r2SCAN run on NdIrSi3 (I4mm, No. 107) finished: superconducting gap parameter Δ without local 4f moments = 0.11 meV, London penetration depth in the absence of 4f moments = 58 nm, superconducting coherence length without 4f magnetic moments = 870 nm, phonon-enhanced Sommerfeld coefficient = 4.7 mJ/(K² mol of formula units), N_↑(E_F) + N_↓(E_F) = 0.27 per eV per atom, unscreened plasma frequency = 4.1 eV